First-principles data

MgCr2O7 (space group P21); r2SCAN meta-GGA; volume 14.3 Å³/atom
B5H2InO10 (space group C2); r2SCAN meta-GGA; formation energy -2.24 eV/atom